Computed values

crystal & symmetry & functional & mean bond length between the Li site and its 9 nearest neighbours [angstrom] \\
\hline
Li$_2$SrSe$_2$ & #15 & PBEsol & 3.025 \\